Computed values

* OsGe [No. 198]: HSE unit cell volume 116.7 Å³, number of atoms in the cell 8
* InGa₂AlO₆ [No. 15]: HSEsol unit cell volume 430.4 Å³, number of formula units Z 4
* Ca₅Ag₂Sn₄ [No. 55]: r²SCAN unit cell volume 595.3 Å³, number of atoms in the cell 22, volume per atom 27.06 Å³
* C₂₂H₃₂F₁₂N₈P₂Pd [No. 2]: r²SCAN+rVV10 unit cell volume (77 atoms) 692.2 Å³
* Nb₂AlC MAX phase: r²SCAN unit cell volume (8 atoms) 116.3 Å³
* Li₂Nd₂Si₃ [No. 63]: GGA-PBE unit cell volume 556.1 Å³, number of atoms in the cell 28, volume per atom 19.86 Å³
* MgCaO₂ [No. 59]: mBEEF unit cell volume (Z = 2) 94.24 Å³
* Au₄Sn₃ [No. 139]: PET-OMat-S (machine-learned potential) unit cell volume 311.6 Å³, number of atoms in the cell 14
* K₂AsBr₅ [No. 5]: MACE-MPA-0 (machine-learned potential) unit cell volume 685.4 Å³, number of atoms in the cell 16
* RbBr [No. 221]: DFT-LDA unit cell volume 62.67 Å³, number of formula units Z 1
* Na3Mn5Ge6O20 [P-1]: r²SCAN+U unit cell volume 814.0 Å³, number of atoms in the cell 68
* KCo4S4 [I4/m]: r²SCAN unit cell volume (Z = 2) 334.3 Å³